HSE06 + spin-orbit coupling gives n-type carriers in Ba2SrF6 in #71 a highest power factor over relaxation time (300 K) of 3.0 ×10¹⁰ W/(m K² s), a highest power factor over relaxation time (600 K) of 8.3 ×10¹⁰ W/(m K² s) and a highest power factor over relaxation time (900 K) of 16 ×10¹⁰ W/(m K² s).